Crystal & Symmetry & Functional & Unit cell volume (12 atoms) [Å³] \\
\hline
Hf$_{2}$NbTiO$_{8}$ & P-42m & SevenNet-0 (machine-learned potential) & 130.4 \\